Computed values

Within HSE06 + SOC, holes in HgZnTe2 in P-4m2 is found to have a 900 K Seebeck coefficient when doped to 1e+18 carriers per cubic centimeter of 462 μV K⁻¹, a 900 K Seebeck coefficient when doped to 1e+19 carriers per cubic centimeter of 388 μV K⁻¹, a 900 K Seebeck coefficient when doped to 1e+20 carriers per cubic centimeter of 210 μV K⁻¹ and a 900 K Seebeck coefficient when doped to 1e+21 carriers per cubic centimeter of 79 μV K⁻¹.

Electrons in CuAlGeS4 in I-4 was studied in r2SCAN + SOC, where its peak relaxation-time-normalized power factor at room temperature equals 7.6 ×10¹⁰ W/(m K² s), its peak relaxation-time-normalized power factor at 600 K equals 23 ×10¹⁰ W/(m K² s) and its peak relaxation-time-normalized power factor at 900 K equals 34 ×10¹⁰ W/(m K² s).